DFT results

Mg3Al2N4 in C2/c
functional: hybrid DFT (HSE06)
calculated direct gap Eg^dir: 4.10 eV
calculated band gap with SOC: 4.10 eV